## ordered CdS0.5Se0.5 in #187
GGA-PBEsol results
energy of formation: -0.46 eV per atom

## SrLu2PtO6 in #4
GGA-PBE results
energy of formation: -2.47 eV per atom

## La2PaPO4 in R-3m
r2SCAN meta-GGA results
energy of formation: -3.41 eV per atom

## LuPd2Zn3 in #191
GGA-PBE results
energy of formation: -0.60 eV per atom